Compound  Symmetry  Theory  Result
Rh₆Ca₃As₅  Pmmn  r²SCAN  ρλ along the worst axis 52.1 ×10⁻¹⁶ Ω m²
RhSrBa₂O₆  Fm3̄m  HSE06  electronic contribution to the dielectric constant 5.38; index of refraction 2.32; birefringence Δn 0.000; sub-bandgap reflectance 0.158; electronic polarizability volume 22.1 Å³ per formula unit
Pt₅Ni₄  P1  r²SCAN  ρλ along the worst axis 14.1 ×10⁻¹⁶ Ω m²; degree of spin polarization of the current 41 %
ZnRuCa₂O₆  I4/m  PBEsol+SOC  calculated band gap E_g 0.00 eV